Computed values

| Crystal | Space group | System | Functional | Remark | Result |
|---|---|---|---|---|---|
| gallium(III) antimonide | - | Ga on the Sb site paired with Zn on the Ga site | HSE06 | Ga_Sb(-1) may not be converged | binding energy (Ga(Sb)¹⁻ + Zn(Ga)¹⁻ -> (Ga(Sb)-Zn(Ga))²⁻, isolated defects minus complex) -0.28 eV |
| Na2HfSi2O7 | P-1 | - | r²SCAN | - | ρ 4.39 g/cm3; formation energy ΔE_cp relative to the most competing phases -11 meV per atom; cohesive energy (E_coh) 6.17 eV per atom |